First-principles data

Within r2SCAN, orthorhombic GdCoSi2 (Cmcm) is found to have a Gd-site Vzz of 6.66 ×10²¹ V/m², a Gd-site field-gradient asymmetry parameter of 0.31, a modulus of the gadolinium nuclear quadrupole coupling e²Qq/h of 205 MHz, a highest-frequency Gd NQR line of 104 MHz, a Co-site Vzz of -0.59 ×10²¹ V/m² and a Co-site field-gradient asymmetry parameter of 0.29.
Within r2SCAN, tetragonal V5Rh4Pd (P4/mmm) is found to have a Pd-site Vzz of 1.61 ×10²¹ V/m², a Pd-site field-gradient asymmetry parameter of 0.00, a modulus of the palladium nuclear quadrupole coupling e²Qq/h of 25.7 MHz and a highest-frequency Pd NQR line of 7.72 MHz.
Ca3MgIr3 (Cmcm) was studied in r2SCAN, where its Mg-site Vzz equals -4.20 ×10²¹ V/m², its Mg-site field-gradient asymmetry parameter equals 0.48, its modulus of the magnesium nuclear quadrupole coupling e²Qq/h equals 20.2 MHz and its highest-frequency Mg NQR line equals 5.83 MHz.
Within r2SCAN+rVV10, monoclinic C12H10N2O5Pb (Cc) is found to have a Pb-site Vzz of -11.8 ×10²¹ V/m² and a Pb-site field-gradient asymmetry parameter of 0.33.
monoclinic Ni2Pt8Cu (C2/m) was studied in r2SCAN, where its Ni-site Vzz equals 4.49 ×10²¹ V/m², its Ni-site field-gradient asymmetry parameter equals 0.47, its modulus of the nickel nuclear quadrupole coupling e²Qq/h equals 17.6 MHz, its highest-frequency Ni NQR line equals 9.10 MHz, its Cu-site Vzz equals -0.31 ×10²¹ V/m² and its Cu-site field-gradient asymmetry parameter equals 0.62.
orthorhombic MnIr4Ga3 (Pmmm) was studied in r2SCAN, where its Mn-site Vzz equals 2.17 ×10²¹ V/m², its Mn-site field-gradient asymmetry parameter equals 0.89, its modulus of the manganese nuclear quadrupole coupling e²Qq/h equals 17.3 MHz and its highest-frequency Mn NQR line equals 4.66 MHz.
Within r2SCAN, monoclinic Tl2MnHf2S6 (C2/m) is found to have a Tl-site Vzz of -9.97 ×10²¹ V/m², a Tl-site field-gradient asymmetry parameter of 0.17, a Mn-site Vzz of -1.12 ×10²¹ V/m², a Mn-site field-gradient asymmetry parameter of 0.58, a modulus of the manganese nuclear quadrupole coupling e²Qq/h of 8.90 MHz and a highest-frequency Mn NQR line of 2.52 MHz.
Within r2SCAN+U, KSrNpO4 (I4mm) is found to have a K-site Vzz of -2.10 ×10²¹ V/m², a K-site field-gradient asymmetry parameter of 0.01, a modulus of the potassium nuclear quadrupole coupling e²Qq/h of 3.06 MHz, a highest-frequency K NQR line of 1.53 MHz, a Sr-site Vzz of -6.36 ×10²¹ V/m² and a Sr-site field-gradient asymmetry parameter of 0.02.
Within r2SCAN+rVV10, BaZnBi2 (P4/nmm) is found to have a Ba-site Vzz of 0.22 ×10²¹ V/m², a Ba-site field-gradient asymmetry parameter of 0.00, a modulus of the barium nuclear quadrupole coupling e²Qq/h of 1.25 MHz, a highest-frequency Ba NQR line of 0.626 MHz, a Zn-site Vzz of -1.30 ×10²¹ V/m² and a Zn-site field-gradient asymmetry parameter of 0.00.
Within r2SCAN, tetragonal Sc2Rh5InSi2 (P4/mbm) is found to have a Sc-site Vzz of -1.76 ×10²¹ V/m², a Sc-site field-gradient asymmetry parameter of 0.73, a modulus of the scandium nuclear quadrupole coupling e²Qq/h of 9.38 MHz, a highest-frequency Sc NQR line of 1.90 MHz, an In-site Vzz of 2.19 ×10²¹ V/m² and an In-site field-gradient asymmetry parameter of 0.00.
Within r2SCAN+U, orthorhombic YFe2CmO6 (Pmc2_1) is found to have an Y-site Vzz of -7.10 ×10²¹ V/m², an Y-site field-gradient asymmetry parameter of 0.46, a Fe-site Vzz of 1.22 ×10²¹ V/m² and a Fe-site field-gradient asymmetry parameter of 0.87.
Within r2SCAN+rVV10, tetragonal BiIn4Te3 (I4/mmm) is found to have a Bi-site Vzz of 3.16 ×10²¹ V/m², a Bi-site field-gradient asymmetry parameter of 0.00, a modulus of the bismuth nuclear quadrupole coupling e²Qq/h of 32.2 MHz and a highest-frequency Bi NQR line of 5.37 MHz.
Within r2SCAN, rhombohedral Sc4NiRh2Pt (R-3m) is found to have a Ni-site Vzz of 0.43 ×10²¹ V/m², a Ni-site field-gradient asymmetry parameter of 0.00, a modulus of the nickel nuclear quadrupole coupling e²Qq/h of 1.69 MHz, a highest-frequency Ni NQR line of 0.846 MHz, a Rh-site Vzz of -0.45 ×10²¹ V/m² and a Rh-site field-gradient asymmetry parameter of 0.00.
orthorhombic Cs2CrTiS4 (Fddd) was studied in r2SCAN+rVV10, where its S-site Vzz equals 3.55 ×10²¹ V/m², its S-site field-gradient asymmetry parameter equals 0.11, its modulus of the sulfur nuclear quadrupole coupling e²Qq/h equals 5.95 MHz and its highest-frequency S NQR line equals 2.98 MHz.
monoclinic Ra2PoO5 (C2/c) was studied in r2SCAN, where its Ra-site Vzz equals 26.5 ×10²¹ V/m², its Ra-site field-gradient asymmetry parameter equals 0.91, its Po-site Vzz equals 44.9 ×10²¹ V/m² and its Po-site field-gradient asymmetry parameter equals 0.12.
Within r2SCAN, cubic Sc12Ni6Si (Im-3) is found to have a Sc-site Vzz of -2.09 ×10²¹ V/m², a Sc-site field-gradient asymmetry parameter of 0.22, a modulus of the scandium nuclear quadrupole coupling e²Qq/h of 11.1 MHz, a highest-frequency Sc NQR line of 2.37 MHz, a Ni-site Vzz of -8.38 ×10²¹ V/m² and a Ni-site field-gradient asymmetry parameter of 0.83.
Within r2SCAN+rVV10, monoclinic Tl4TiS4 (P2_1/c) is found to have a Ti-site Vzz of 0.86 ×10²¹ V/m², a Ti-site field-gradient asymmetry parameter of 0.63, a modulus of the titanium nuclear quadrupole coupling e²Qq/h of 5.12 MHz and a highest-frequency Ti NQR line of 1.05 MHz.
Within r2SCAN+rVV10, Au2InGaSe4 (I-4) is found to have an In-site Vzz of -1.76 ×10²¹ V/m², an In-site field-gradient asymmetry parameter of 0.00, a modulus of the indium nuclear quadrupole coupling e²Qq/h of 32.8 MHz, a highest-frequency In NQR line of 5.46 MHz, a Ga-site Vzz of -0.10 ×10²¹ V/m² and a Ga-site field-gradient asymmetry parameter of 0.00.
C12H12O6P2Pb (C2/c) was studied in r2SCAN+rVV10, where its Pb-site Vzz equals -7.09 ×10²¹ V/m², its Pb-site field-gradient asymmetry parameter equals 0.51, its P-site Vzz equals 3.53 ×10²¹ V/m² and its P-site field-gradient asymmetry parameter equals 0.42.
orthorhombic LaBiF6 (Amm2) was studied in r2SCAN, where its La-site Vzz equals 9.71 ×10²¹ V/m², its La-site field-gradient asymmetry parameter equals 0.47, its modulus of the lanthanum nuclear quadrupole coupling e²Qq/h equals 48.4 MHz, its highest-frequency La NQR line equals 10.1 MHz, its Bi-site Vzz equals -8.14 ×10²¹ V/m² and its Bi-site field-gradient asymmetry parameter equals 0.34.
Within r2SCAN+rVV10, TlMgScCl6 (P-31c) is found to have a Tl-site Vzz of -4.58 ×10²¹ V/m², a Tl-site field-gradient asymmetry parameter of 0.00, a Mg-site Vzz of -0.035 ×10²¹ V/m², a Mg-site field-gradient asymmetry parameter of 0.00, a modulus of the magnesium nuclear quadrupole coupling e²Qq/h of 0.166 MHz and a highest-frequency Mg NQR line of 0.050 MHz.
hexagonal LaFe3Si2 (P6_3/mmc) was studied in r2SCAN, where its La-site Vzz equals -5.78 ×10²¹ V/m², its La-site field-gradient asymmetry parameter equals 0.00, its modulus of the lanthanum nuclear quadrupole coupling e²Qq/h equals 28.8 MHz, its highest-frequency La NQR line equals 6.17 MHz and its Si-site Vzz equals 0.02 ×10²¹ V/m².
Within r2SCAN, rhombohedral K3Cu3P2 (R-3m) is found to have a Cu-site Vzz of -9.95 ×10²¹ V/m², a Cu-site field-gradient asymmetry parameter of 0.10, a modulus of the copper nuclear quadrupole coupling e²Qq/h of 52.9 MHz, a highest-frequency Cu NQR line of 26.5 MHz, a P-site Vzz of -0.22 ×10²¹ V/m² and a P-site field-gradient asymmetry parameter of 0.00.
monoclinic C5H5N6NaO (P2_1/c) was studied in r2SCAN+rVV10, where its Na-site Vzz equals 1.19 ×10²¹ V/m², its Na-site field-gradient asymmetry parameter equals 0.86, its modulus of the sodium nuclear quadrupole coupling e²Qq/h equals 2.98 MHz, its highest-frequency Na NQR line equals 1.66 MHz, its O-site Vzz equals -14.1 ×10²¹ V/m² and its O-site field-gradient asymmetry parameter equals 0.84.